DFT results

| Crystal | Space group | Functional | Result |
|---|---|---|---|
| Ag1 Ba1 La1 Se2 Te1 | Cmcm, orthorhombic | r²SCAN+rVV10 | closest Ag–Se contact distance 2.65 Å; closest Ag–Te contact distance 2.79 Å; closest La–Se contact distance 3.04 Å; closest Ba–Se contact distance 3.37 Å |
| Zr3TiRh4 | P4/mmm | r2SCAN | closest Ti–Rh contact distance 2.65 Å; closest Zr–Rh contact distance 2.80 Å |
| Ga1 Na3 O6 Rh2 | C2/m, monoclinic | r2SCAN | closest Ga–O contact distance 2.03 Å; closest Rh–O contact distance 2.07 Å; closest Na–O contact distance 2.35 Å |
| C30H30N8O6 | P-1, triclinic | r²SCAN+rVV10 | closest H–N contact distance 1.02 Å; closest H–O contact distance 1.04 Å; closest C–H contact distance 1.08 Å; closest C–O contact distance 1.22 Å; closest C–N contact distance 1.29 Å; C–C nearest-neighbor distance 1.38 Å |
| Cl6 Hf1 K2 | P21/c, monoclinic | r²SCAN+rVV10 | closest Hf–Cl contact distance 2.45 Å; closest K–Cl contact distance 3.13 Å |
| Mo2Pt9Zn | P4/mmm | r2SCAN | closest Mo–Pt contact distance 2.71 Å; Pt–Pt nearest-neighbor distance 2.77 Å; closest Pt–Zn contact distance 2.78 Å |
| C22H32Na2O16 | P-1, triclinic | r²SCAN+rVV10 | closest H–O contact distance 0.97 Å; closest H–C contact distance 1.08 Å; closest C–O contact distance 1.23 Å; C–C nearest-neighbor distance 1.38 Å; closest Na–O contact distance 2.34 Å |
| K4Pa3NpO12 | Im-3m | r2SCAN | closest Np–O contact distance 2.15 Å; closest Pa–O contact distance 2.17 Å; closest K–O contact distance 3.07 Å |